Calculated properties

Fe3Se4S2 (Pm), 57Fe Mössbauer spectrum by DFT (r2SCAN) -> mean isomer shift against α-iron 0.34 mm/s